orthorhombic Ge3Te2Se (space group Pmmn, No. 59) was studied in r²SCAN+rVV10, where its bulk modulus of elasticity equals 40.9 GPa.
monoclinic Zr4P2Se3S (space group Pm, No. 6) was studied in r²SCAN+D3(BJ), where its mean bond length at the S site for 3-fold coordination equals 2.568 Å and its mean bond length at the Se site for 3-fold coordination equals 2.686 Å.
Within r²SCAN+rVV10, tetragonal Co2RhAl (space group P4/mmm, No. 123) is found to have a volume of 12.4 Å³ per atom.
LiNbO3-type ZnGeO3 (space group R3c, No. 161) was studied in r²SCAN, where its E_form equals -1.69 eV/atom.
MgTeO3·6H2O (space group R3) was studied in r²SCAN+rVV10, where its stiffness coefficient c11 equals 75.9 GPa, its stiffness coefficient c12 equals 41.7 GPa, its stiffness coefficient c13 equals 20.3 GPa, its stiffness coefficient c33 equals 43.1 GPa, its stiffness coefficient c44 equals 8.7 GPa and its stiffness coefficient c14 equals -1.5 GPa.
La5Tl3 (space group I4/mcm) was studied in r²SCAN, where its free-carrier plasma frequency equals 1.82 eV, its square root of the mean-square Fermi velocity equals 2.43 ×10⁵ m/s, its product of electrical resistivity ρ and carrier mean free path λ equals 41.3 ×10⁻¹⁶ Ω m², its lowest free-carrier plasma energy equals 1.43 eV, its ωp,max equals 2.43 eV and its ρ0λ along the best axis equals 27.9 ×10⁻¹⁶ Ω m².
Within r²SCAN+U, NaCe2Br6 (space group P-31m) is found to have a per-atom electron population of the occupied Ce(5d) states of 1.2, a barycentre of the filled part of the Ce 5d band referenced to the valence band edge Ev of -5.29 eV, a per-atom electron population of the occupied Ce(4f) states of 1.4, a barycentre of the filled part of the Ce 4f band referenced to the valence band edge Ev of -0.96 eV, a per-atom electron population of the occupied Br(4p) states of 5.4 and a barycentre of the filled part of the Br 4p band referenced to the valence band edge Ev of -5.08 eV.
InBiSSe2 (space group P3m1) was studied in r²SCAN+rVV10, where its E_form equals -0.58 eV/atom.
Within HSE06, WMn2Ge (space group P4/mmm) (+2.25% biaxial strain in the (001) plane) is found to have a density of states within about 0.2 eV of the Fermi energy of 0.149 states/eV per atom.
Tl4YAc3S8 (space group R-3m) was studied in r²SCAN+rVV10, where its per-atom electron population of the occupied Tl(6s) states equals 1.9, its barycentre of the filled part of the Tl 6s band referenced to the valence band edge Ev equals -4.25 eV, its per-atom electron population of the occupied Tl(6p) states equals 0.9, its per-atom electron population of the occupied Y(4d) states equals 1.6, its per-atom electron population of the occupied Ac(6d) states equals 1.8 and its per-atom electron population of the occupied Ac(5f) states equals 0.5.
Within SG4, orthorhombic LaPdSi2 (space group Cmcm, No. 63) (+2.25% biaxial strain in the (001) plane) is found to have a calculated energy band gap of 0.00 eV.
rhombohedral Lu6MoO12 (-2% uniaxial strain along [0001]) was studied in PET-OMat-S+D3(BJ) (machine-learned potential), where its strain energy per atom equals 3.832 meV/atom and its axial stress under uniaxial loading (tensile positive) equals -5.013 GPa.
monoclinic Tl2AgF8 (space group C2/m, No. 12) was studied in r²SCAN, where its energy above the hull (EAH) equals 38 meV/atom, its cohesive energy equals 3.06 eV/atom, its ρ equals 6.92 g/cm3 and its spin-orbit-corrected formation energy per atom equals -1.759 eV/atom.
Within r²SCAN, hexagonal HoCo3B2 (space group P6/mmm, No. 191) is found to have an rms vibrational amplitude of holmium in the c direction at 298 K of 0.053 Å, a 298 K rms displacement ⟨u_⊥c²⟩^(1/2) of holmium atoms of 0.070 Å, an rms vibrational amplitude of cobalt in the c direction at 298 K of 0.066 Å, a 298 K rms displacement ⟨u_⊥c²⟩^(1/2) of cobalt atoms of 0.054 Å, an rms vibrational amplitude of boron in the c direction at 298 K of 0.064 Å and a 298 K rms displacement ⟨u_⊥c²⟩^(1/2) of boron atoms of 0.072 Å.
LiNbO3 (space group P4mm) was studied in r²SCAN, where its effective mass of conduction electrons within the a–b plane equals 0.37 m_e.
The (10-10) surface of Sn2TaNbS4 (space group P-6m2) (ending in Nb over Sn2S4 and, on the other side, ending in Ta over Sn2S4) was studied in r²SCAN, where its average surface formation energy equals 0.99 J m-2 and its tensile surface stress averaged over both faces and all in-plane directions equals -0.1 N/m.